Simulation summary

Zn5Pt4Ca2 [No. 69] by DFT (r2SCAN) -> bare Drude plasma energy 3.90 eV, lowest bare plasma energy over all polarisations 2.23 eV, lowest plasmon energy 11.08 eV, −ε′/ε″ (633 nm) 0.63, solar absorptance of an opaque sample 38 %, visible transmittance T_vis at a film thickness of 10 nm 33 %
Zr4SiTe5 [No. 12] by r²SCAN+rVV10 -> bare Drude plasma energy 2.65 eV, lowest bare plasma energy over all polarisations 1.53 eV, lowest plasmon energy 17.33 eV, solar absorptance of an opaque sample 56 %, visible transmittance T_vis at a film thickness of 10 nm 37 %, hyperbolic window width 0.07 eV
Rh6Y2Si [No. 225] by DFT (r2SCAN) -> bare Drude plasma energy 4.52 eV, lowest plasmon energy 11.62 eV, solar absorptance of an opaque sample 41 %, visible transmittance T_vis at a film thickness of 10 nm 16 %, mean ε2 over 800–2500 nm (interband only, no Drude term) 27
Mg4CaGe3 [No. 123] by DFT (r2SCAN) -> bare Drude plasma energy 2.04 eV, lowest bare plasma energy over all polarisations 1.79 eV, lowest plasmon energy 13.30 eV, solar absorptance of an opaque sample 56 %, visible transmittance T_vis at a film thickness of 10 nm 20 %, hyperbolic window width 0.00 eV
RhCa6Ba2 [No. 225] by DFT (r2SCAN) -> bare Drude plasma energy 2.35 eV, lowest plasmon energy 4.47 eV, optical transparency window width ΔE above the plasmon 0.00 eV, −ε′/ε″ (633 nm) 0.35, solar absorptance of an opaque sample 40 %, visible transmittance T_vis at a film thickness of 10 nm 46 %
La5In4Ga [P4/mmm] by DFT (r2SCAN) -> bare Drude plasma energy 3.04 eV, lowest bare plasma energy over all polarisations 2.73 eV, lowest plasmon energy 11.72 eV, −ε′/ε″ (633 nm) 0.10, solar absorptance of an opaque sample 38 %, visible transmittance T_vis at a film thickness of 10 nm 20 %
V4SnSiC2 [P-6m2] by DFT (r2SCAN) -> bare Drude plasma energy 3.43 eV, lowest bare plasma energy over all polarisations 2.20 eV, lowest plasmon energy 17.71 eV, solar absorptance of an opaque sample 45 %, visible transmittance T_vis at a film thickness of 10 nm 26 %, hyperbolic window width 0.00 eV
ZnMg11Sr [No. 12] by DFT (r2SCAN) -> bare Drude plasma energy 4.54 eV, lowest bare plasma energy over all polarisations 4.12 eV, lowest plasmon energy 10.59 eV, −ε′/ε″ (633 nm) 1.6, solar absorptance of an opaque sample 17 %, visible transmittance T_vis at a film thickness of 10 nm 23 %